Simulation summary

Ca2Pd3Sn2 (R3m) / PBEsol / formation energy: -0.7 eV/atom
LiScC (lithium scandium carbide) (F-43m, cubic) / r2SCAN / formation energy: -0.4 eV/atom